First-principles data

Compound  Space group  Method  Mn spin moment [μB]
NaMnF3  Pnma  RPBE  4.22